First-principles data

Task: estimate the r2SCAN meta-GGA result for Ta12Sn3Sb (Pmmm).
Answer: Bader volume averaged over Ta sites 17.5 Å3, Bader volume averaged over Sn sites 21.1 Å3 and Bader volume averaged over Sb sites 22.4 Å3

Task: estimate the r2SCAN+rVV10 result for RaPb₄Se₅ (radium lead selenide) (Immm, orthorhombic).
Answer: Bader volume averaged over Ra sites 30.5 Å3, Bader volume averaged over Pb sites 26.7 Å3 and Bader volume averaged over Se sites 34.6 Å3